DFT results

[DFT-r2SCAN] Y2IrCu (P4/mmm, No. 123): CIELAB lightness = 73, a* (CIELAB colour) = 6, color parameter b* = 5, CIELAB chroma C* = 8
[r2SCAN+rVV10] GdUTe6 (Amm2, No. 38): saturation magnetisation μ_0M_s = 0.13 T, electron spin polarisation at εF = 39 %
[DFT-PBEsol] ordered Cd0.5Hg0.5S (Pna21, No. 33), under biaxial strain of +0.75% in the (001) plane: calculated Eg^dir = 0.291 eV
[r2SCAN+rVV10] Mg3HgCd2Sb12 (C2): shear modulus G = 14 GPa, Young's modulus of elasticity = 37 GPa
[DFT-r2SCAN] ScCrRu2C (P4/mmm, No. 123): CIELAB lightness = 77, a* (CIELAB colour) = 4, color parameter b* = -1, CIELAB chroma C* = 4
[DFT-r2SCAN] YPt (Cmcm, No. 63): reflectance at 450 nm = 49 %, reflectance at 550 nm = 47 %, reflectance at 633 nm = 40 %, reflectance at 650 nm = 41 %
[DFT-r2SCAN] Sc4Ni2Rh (R-3m, No. 166): mean atomic volume = 17.8 Å³ per atom
[DFT-PBEsol] HfZr2SiO8 (Pmmn): 50th-percentile optical transition energy = 8.598 eV, harmonic mean of the directional hole effective masses = 2.223 m_0